First-principles data

r2SCAN predicts that MoRh4Ir in Cmmm has a plasma energy ħω_p of 5.57 eV, a Fermi velocity vF (rms) of 4.70 ×10⁵ m/s, a figure of merit ρ0λ of 8.19 ×10⁻¹⁶ Ω m², a smallest principal plasma frequency of 4.76 eV, a largest principal plasma frequency of 6.16 eV and a resistivity scaling figure of merit ρλ for the best axis of 6.79 ×10⁻¹⁶ Ω m².
r²SCAN with spin–orbit coupling predicts that B2AsP in I-42d has a r2SCAN+SOC band gap of 1.33 eV.
r²SCAN shifted to the HSE06 gap predicts that NaCaNbO4 in Cmcm has a direct absorption edge (α = 1 μm⁻¹) of 6.04 eV, a calculated blueshift of the absorption onset from the bandgap of 0.34 eV, a direct absorption edge (α = 10 μm⁻¹) of 6.74 eV, an absorption coefficient at 589 nm from direct transitions of 0.00 per μm and an ideal solar cell efficiency for a 0.5 μm thick absorber with direct absorption only of 0.0 %.
r2SCAN predicts that YMo3B7 in Pnma has a N_4d(EF) of Y in states/(eV·Y atom) of 0.19, a N_4d(EF) of Mo in states/(eV·Mo atom) of 0.57 and a N_2p(EF) of B in states/(eV·B atom) of 0.086.
r²SCAN+rVV10 predicts that C6H5AlO6P2 in P21/c has a n(Al 3p) per atom summed over filled states of 0.7, an occupied Al 3p band centre relative to the VBM of -5.29 eV, a n(H 1s) per atom summed over filled states of 0.6, an occupied H 1s band centre relative to the VBM of -5.25 eV, a n(C 2p) per atom summed over filled states of 2.9 and an occupied C 2p band centre relative to the VBM of -3.80 eV.
r²SCAN+rVV10 gives Zr2TiS3Se3 in P3m1 a bulk modulus of 37 GPa.
r2SCAN predicts that Y3Pd12Ag in P4/mmm has a L* value of 74, a color coordinate a* of -1, a b* coordinate in CIELAB colour space of -7 and a chroma in the CIE L*a*b* colour space of 7.
r2SCAN gives a (111) slab of CaF2-type nickel disilicide (non-spin-polarized) a work function φ of 4.66 eV. Measurements on NiSi2 (Fm-3m) find a work function of 5.03 eV.
r2SCAN gives Mg2Al5 in C2/c a V/N of 17.6 Å³ per atom.
r²SCAN+rVV10 predicts that Sr3I5Br in P2/m has an energy above hull (E_hull) of 50 meV/atom, a cohesive energy of 3.60 eV per atom, a density of 4.00 g/cm³ and a formation energy with SOC of -1.967 eV per atom.
r2SCAN predicts that K2BaSb2O7 in I4/mmm has a bulk modulus of 97 GPa.
r2SCAN gives Pr2Ni3Ge5 in Ibam a L* value of 77, a color coordinate a* of 1, a b* coordinate in CIELAB colour space of 2 and a chroma in the CIE L*a*b* colour space of 2.
r²SCAN+U gives quadruple perovskite YCu3Mn4O12 a N_4d(EF) of Y in states/(eV·Y atom) of 0.005, a N_3d(EF) of Cu in states/(eV·Cu atom) of 0.050, a N_3d(EF) of Mn in states/(eV·Mn atom) of 0.39 and a N_2p(EF) of O in states/(eV·O atom) of 0.075.
r2SCAN gives BaPdSi in P2_13 an E_f of -0.81 eV per atom.
HSE06 predicts that Pb2CdS2Se in Cm (+2% isotropic strain within the (001) plane) has a calculated energy gap of 1.43 eV.
rVV10 predicts that Hf2NbSe6 in R-3 has a min. optical phonon freq. at Γ (imag. as negative) of 58.41 1/cm.
Boltzmann equation in PET-MAD, on a structure that the potential relaxed and DFT didn't predicts that Li2MgSiS4 in I-4 (temperature: 300) has a relative coherence contribution to the lattice thermal conductivity at 300 K (BTE, machine-learned potential) of 1.04 %, a four-phonon scattering fraction for heat-carrying phonons at 300 K (BTE, MLIP) of 11.1 %, a Λ at κ_cum/κL = 0.5 (MLP-based phonon BTE, 300 K) of 84.0 nm, a MLIP lattice thermal conductivity in the a direction at 300 K from the phonon BTE of 9.56 W/m·K, a MLIP-BTE κl ∥ b at 300 K of 9.56 W/m·K and a κph ∥ c (300 K, BTE, ML potential) of 12.84 W/m·K.
r²SCAN+rVV10 predicts that radium chloride in Fm-3m has a mean Bader effective charge QB of Ra of 1.66 e and a mean Bader effective charge QB of Cl of -0.83 e.
r²SCAN+rVV10 gives CsMnAmSe3 in Cmcm an occupied Am 5f band centre relative to the VBM of -0.85 eV, a n(Se 4p) per atom summed over filled states of 4.8 and an occupied Se 4p band centre relative to the VBM of -2.42 eV.
r²SCAN+U predicts that GaAlCr2O6 in R3 has an energy above hull (E_hull) of 20 meV/atom and a density of 5.22 g/cm³.
HSE06 gives a random alloy of HfS1.481Se0.519 in P-3m1 a calculated energy gap of 1.63 eV.
HSE06 predicts that SrMgPd in Pnma has a calculated energy gap of 0.00 eV.
r2SCAN predicts that CsCl-type LuHg in Pm-3m has an absorption cross section per unit volume of a small sphere in water from 400 to 700 nm of 16 μm²/μm³ and an absorption cross section per unit volume of a small sphere in water from 700 to 1350 nm of 8.1 μm²/μm³.
r2SCAN gives Y2ZrN3 in I4/mmm an E_f of -1.94 eV per atom.
r²SCAN+rVV10 with HSE06 band edges gives cubic ScAl3 (111)/hexagonal ZnO (11-20) (remark: this method failed a lab check: a barrier's change between two metals on one substrate) a ΦBn of -0.09 eV and a ΦBp of 2.61 eV.
r2SCAN predicts that La4Pt3 in R-3c has a width of the hyperbolic frequency range of 0.00 eV and a ⟨ε2^inter⟩ (800–2500 nm) of 41.
r2SCAN gives K3Tl3SnO8 in R-3m a splitting of the top two valence bands of 0.03 eV.
MACE-MPA-0 (machine-learned potential) predicts that Fe2Pd3Ni3 in Pmmm (-3% isotropic strain within the (001) plane) has an energy relative to the unstrained structure of 18.84 meV/atom and a ⟨σ∥⟩ (tension positive) of -8.387 GPa.
r²SCAN+U predicts that Na3Fe5O9 in C2/c has an average Bader volume of Na of 8.6 Å3, an average Bader volume of Fe of 9.2 Å3 and an average Bader volume of O of 15.9 Å3.
r2SCAN predicts that Mo2Pd3Pt2 in C2/m has an EFG Vzz (Mo) of 1.97 ×10²¹ V/m², a Mo NQCC (absolute value) of 1.05 MHz and a maximum molybdenum nuclear quadrupole resonance (NQR) frequency of 0.315 MHz.
r²SCAN+rVV10 gives PbLa3I3 in I4_132 a n(La 4f) per atom summed over filled states of 0.1, a mean energy of the filled lanthanum 4f states measured from the Fermi level of -2.24 eV, a n(I 5p) per atom summed over filled states of 5.2 and a mean energy of the filled iodine 5p states measured from the Fermi level of -5.00 eV.
r2SCAN predicts that Pt2AlSn4 in R-3m has a density of states at the Fermi energy of 0.23 per eV per atom.